Simulation summary

F6ReTl (space group R-3m); r2SCAN shifted to the HSE06 gap; theoretical onset above band gap 0.16 eV; onset of direct absorption at 10 per μm 1.97 eV
CsRb3Mg4Bi4 (space group I4mm); DFT-r2SCAN; volume 36.8 Å³/atom